First-principles data

## Cr3Ge (No. 223)
CHGNet 0.3.0 (machine-learned potential) results
unit cell volume (8 atoms): 96.82 Å³
volume per atom: 12.10 Å³

## CuPt-ordered In2PAs
SevenNet-l3i5 (machine-learned potential) results
unit cell volume (hexagonal axes): 336.4 Å³
number of formula units Z: 3
volume per atom: 28.03 Å³

## Hf5Cr2N3 (R-3m)
PET-OMat-S (machine-learned potential) results
unit cell volume (hexagonal axes, Z = 3): 442.0 Å³
volume per atom: 14.73 Å³

## MnFeGa2 (No. 225)
HSE06 results
unit cell volume (Z = 4): 234.9 Å³
volume per atom: 14.68 Å³

## AgZnPS4 (No. 33)
r2SCAN results
unit cell volume (28 atoms): 586.0 Å³
volume per atom: 20.93 Å³

## A15 Nb3Bi
r2SCAN results
unit cell volume (Z = 2): 153.3 Å³
volume per atom: 19.16 Å³

## NiIr (No. 74)
MACE-MPA-0 (machine-learned potential) results
unit cell volume (16 atoms): 207.2 Å³

## Fe2CoPd (No. 123)
EAM (force field) results
unit cell volume (Z = 1): 49.49 Å³

## Ag4WS5 (No. 82)
r²SCAN+rVV10 results
unit cell volume (Z = 2): 440.8 Å³

## KCo(HCO2)3 (No. 15)
r²SCAN+U results
unit cell volume: 656.3 Å³
number of formula units Z: 4

## Li2YTe2F (Cmmm)
MACE-MPA-0 (machine-learned potential) results
unit cell volume: 336.1 Å³
number of atoms in the cell: 12

## InScB2S6 (R-3)
PBEsol results
unit cell volume (hexagonal axes): 569.0 Å³
number of formula units Z: 3

## Sr2La2O5 (No. 64)
PBEsol results
unit cell volume (36 atoms): 558.7 Å³
volume per atom: 15.52 Å³

## Al2NbW5 (No. 65)
r²SCAN+SOC results
unit cell volume: 507.1 Å³
number of formula units Z: 4

## InAl3B2N6 (P3m1)
PBE results
unit cell volume (12 atoms): 118.9 Å³

## VMg3Se4 (No. 215)
r2SCAN results
unit cell volume: 226.5 Å³
number of atoms in the cell: 8